{"compound": "CaCrF6", "space_group": "R-3", "method": "r2SCAN+U", "Curie transition temperature [K]": 2.5, "magnetic ordering temperature in the mean-field approximation [K]": 3.2, "θ_CW [K]": 3.2, "spin-wave bandwidth [meV]": 1.1, "spin wave stiffness D [meV Å²]": 4.0, "micromagnetic exchange constant [pJ/m]": 0.03}
{"compound": "zinc indium gallium oxide (ZnInGaO4)", "space_group": "R3m, No. 160", "system": "manganese-on-zinc substitution", "method": "DD-RSH-CAM", "free-to-bound emission linewidth at 300 K (hole capture in charge state 0) [eV]": 0.77}
{"compound": "IrPt7", "space_group": "Fm-3m", "method": "r²SCAN", "NN Ir–Pt separation [Å]": 2.78, "nearest-neighbour spacing d(Pt–Pt) [Å]": 2.78}
{"compound": "CaMg3Sn2 intermetallic", "space_group": "C2/m, No. 12", "method": "r²SCAN", "NN Mg–Sn separation [Å]": 2.82, "NN Ca–Sn separation [Å]": 3.33}
{"compound": "Ga5As3Se3", "space_group": "Pmm2", "system": "Cr on Ga's site, site 2g at 0 0.34 0.01, in the growth that favours it most", "method": "r2SCAN+rVV10 with HSE06 band edges", "E_f(q = +1, E_F = E_VBM) [eV]": 1.20, "E_f(q = 0, E_F = E_VBM) [eV]": 1.28, "E_f(q = -1, E_F = E_VBM) [eV]": 2.21, "E_f(q = -2, E_F = E_VBM) [eV]": 3.95}
{"compound": "orthorhombic Y3Ge4(001)/tetragonal Bi2O2Te(101)", "method": "r2SCAN+rVV10 with HSE06 band edges", "remark": "this method failed a lab check: a barrier's change between two metals on one substrate", "barrier height Φ_Bp [eV]": 0.573}
{"compound": "BaSn2GeBr8", "space_group": "P2/m, No. 10", "method": "r2SCAN+rVV10", "formation energy [eV atom⁻¹]": -1.1}
{"compound": "magnesium gallium germanide (Mg5Ga4Ge)", "space_group": "P4/mmm, No. 123", "method": "r²SCAN", "Ga 4s orbital occupancy per atom": 1.5, "Ga 4s-band center vs. E_F (occupied states) [eV]": -6.03, "Ga 4p orbital occupancy per atom": 2.8, "Ga 4p-band center vs. E_F (occupied states) [eV]": -3.08, "Ge 4s orbital occupancy per atom": 1.8, "Ge 4s-band center vs. E_F (occupied states) [eV]": -8.28}
{"compound": "Mg2NiAg intermetallic", "space_group": "P4/mmm, No. 123", "method": "r²SCAN", "net magnetization [μB/atom]": 0.1}
{"compound": "rubidium titanium oxide (Rb2TiO3)", "space_group": "Cmce, No. 64", "method": "r²SCAN", "net magnetization [μB/atom]": 0.0}
{"compound": "titanium antimonide (Ti10Sb7)", "space_group": "P-31m, No. 162", "method": "r²SCAN", "atomic volume [Å^3/atom]": 19}
{"compound": "ScTi2Pd9", "space_group": "P4/mmm", "method": "r²SCAN", "remark": "metallic, and in good metals electrons carry most of the heat", "K/μ": 2.09, "speed of sound (longitudinal) [km/s]": 5.47, "transverse wave speed c_T [km/s]": 2.95, "average elastic wave velocity v_m [km/s]": 3.30, "θ_Debye [K]": 398, "minimum phonon thermal conductivity [W m⁻¹ K⁻¹]": 1.0}
{"compound": "C15 ZrV2", "method": "MS2", "formation energy [eV atom⁻¹]": 0.1}
{"compound": "copper nickel fluoride (CuNiF4)", "space_group": "P21/c, No. 14", "method": "r2SCAN+U", "net magnetization [μB/atom]": 0.0}
{"compound": "ThCdAsN", "space_group": "R-3m", "method": "r²SCAN", "⟨V_Bader⟩(Th) [Å^3]": 20.8, "⟨V_Bader⟩(Cd) [Å^3]": 19.8, "⟨V_Bader⟩(As) [Å^3]": 26.9, "⟨V_Bader⟩(N) [Å^3]": 16.3}
{"compound": "silver neptunium bromide (AgNpBr5)", "space_group": "C2/c, No. 15", "method": "r2SCAN+rVV10", "NN Ag–Br separation [Å]": 2.61, "NN Np–Br separation [Å]": 2.71}
{"compound": "ordered AgIn0.5Al0.5", "space_group": "Pmm2, No. 25", "method": "r²SCAN", "width of the hyperbolic frequency range [eV]": 0.00, "mean ε2 over 800–2500 nm (interband only, no Drude term)": 51}
{"compound": "ZnFe(PO4)2", "space_group": "P21/m, No. 11", "system": "at 600 K", "method": "r2SCAN+U", "remark": "metallic, and in good metals electrons carry most of the heat; the lattice part leaves out scattering by electrons, so may be too high", "phonon thermal conductivity [W m⁻¹ K⁻¹]": 1.7, "isotopically pure κ_ph [W m⁻¹ K⁻¹]": 1.7, "lattice thermal conductivity at a grain size of 100 nm [W m⁻¹ K⁻¹]": 1.5, "thermal diffusivity α (lattice only) [mm²/s]": 0.53, "isochoric heat capacity Cv [MJ/(m³ K)]": 3.20, "heat-capacity-weighted anharmonic linewidth-to-frequency ratio in percent": 6.1}
{"compound": "lithium thallium tantalum sulfide (LiTl2TaS4)", "space_group": "C2, No. 5", "method": "r2SCAN+rVV10 shifted to the HSE06 gap", "calculated absorption onset energy minus bandgap [eV]": 0.29, "lowest photon energy with direct absorption coefficient α_dir ≥ 10 μm⁻¹ [eV]": 3.24, "α_dir(589 nm) [per μm]": 0.00, "ideal solar cell efficiency η (thickness L = 0.5 μm, direct absorption) [%]": 6.0}
{"compound": "BaIrCuGa2 intermetallic", "space_group": "P4/mmm, No. 123", "method": "r²SCAN", "density of states at the Fermi level with spin-orbit coupling [per eV per atom]": 0.28}
{"compound": "AlB4N5", "space_group": "I-4m2", "method": "PBEsol", "lowest ω_opt(Γ) (< 0 if imaginary) [cm⁻¹]": 243.5}
{"compound": "LaSc2Au4Zn intermetallic", "space_group": "R-3m, No. 166", "method": "r²SCAN", "R(450 nm) [%]": 46, "R(550 nm) [%]": 50, "R(633 nm) [%]": 61, "R(650 nm) [%]": 63}
{"compound": "P2Te2O9", "space_group": "Cc, No. 9", "method": "r²SCAN", "elastic tensor component C11 [GPa]": 160, "elastic tensor component C12 [GPa]": 52.9, "elastic tensor component C13 [GPa]": 26.3, "elastic tensor component C22 [GPa]": 109, "elastic tensor component C23 [GPa]": 32.4, "elastic tensor component C33 [GPa]": 79.9}
{"compound": "AgH3C5O3S", "space_group": "P-1, No. 2", "method": "r²SCAN", "conduction-band effective mass [mₑ]": 7.00}